Computed values

formula & symmetry & theory & remark & result \\
\hline
MnRu$_2$Sb & Fm$\bar{3}$m, No. 225 & PBEsol+SOC & other calculations of this phase find no net moment & magnetic moment 4.02 μB/formula unit \\
Mn2GaSn & I4mm & DFT (r2SCAN) & - & magnetic moment 0.09 μB/formula unit \\
Ba$_3$PbCl$_8$ & Pm, No. 6 & DFT (r2SCAN) & - & total magnetic moment per formula unit 0.00 μB \\
TiFeAs & Pnma & r2SCAN+rVV10 & - & net moment per formula unit 0.00 μB \\
MnCo2Ni4 & Cm & DFT (r2SCAN) & another spin order may be lower & net moment per formula unit 10.13 μB \\
PbMg$_{24}$Zn$_7$O$_{32}$ & Pm$\bar{3}$m, No. 221 & DFT (r2SCAN) & - & magnetic moment per formula unit 0.00 μB \\
Rb$_4$CuFeF$_8$ & I4/mcm, No. 140 & DFT (r2SCAN) & another spin order may be lower & total magnetization 5.00 μB per formula unit \\
monoclinic double perovskite Sr$_2$HoTaO$_6$ & - & hybrid DFT (HSE06) & 4f moments left out & magnetic moment per formula unit 0.00 μB \\